First-principles data

| formula | space group | system | functional | remark | result |
|---|---|---|---|---|---|
| orthorhombic SrCuGa2Si | Imm2, no. 44 | - | DFT-r2SCAN | - | bulk modulus 73 GPa |
| triclinic C10H16N2O2 | P-1, no. 2 | - | r2SCAN+D3(BJ) | doubtful | lowest optical phonon at the zone centre (negative if imaginary) 73.21 cm⁻¹ |
| hexagonal CuSnP | P63/mmc, no. 194 | - | r2SCAN+rVV10 | - | theoretical band gap 0.00 eV |
| ZrTeO5 | C2/c | at 300 K | DFT-r2SCAN | - | lattice thermal conductivity 14 W/(m K); isotopically pure lattice thermal conductivity 14 W/(m K); lattice thermal conductivity in 100 nm grains 9.4 W/(m K); lattice thermal diffusivity 5.9 mm²/s; isochoric heat capacity 2.40 MJ/(m³ K); heat capacity weighted anharmonic linewidth percent of frequency 1.6 |
| BaMgBiF | P4/nmm | at 600 K | r2SCAN+rVV10 | - | median free path (heat carriers) 11 nm; median speed (heat carriers) 1.7 km/s; median lifetime (heat carriers) 6.7 ps |
| orthorhombic Ba2La2Mn4O11 | Cmmm, no. 65 | - | r2SCAN+U | - | distance to the next valence band of its spin 0.00 eV |
| monoclinic Mg2NiTa2O8 | C2/c, no. 15 | - | r2SCAN+U | - | log moment slope with log volume -0.03; hydrostatic bulk modulus 158 GPa |
| orthorhombic BaZn2Si | Cmcm, no. 63 | - | PET-OMat-S (machine-learned potential) | - | volume 23.6 Å³ per atom |
| triclinic CuAu2F8 | P-1, no. 2 | - | r2SCAN+U+rVV10 | - | largest spin moment within a sphere 0.80 μB |
| cubic ScTiAl6 | Fm-3m, no. 225 | - | LAK | - | theoretical band gap 0.00 eV |
| cubic HgRh2Se4 | Fd-3m, no. 227 | - | DFT-r2SCAN | - | distance to the next valence band 0.00 eV |
| YSc5Sb6 | C2/m | - | r2SCAN+rVV10 | - | shear modulus 41.2 GPa; Young's modulus 104 GPa; Poisson ratio 0.26; density 5.58 g/cm³; hydrostatic bulk modulus 70.9 GPa; universal anisotropy index 1.1 |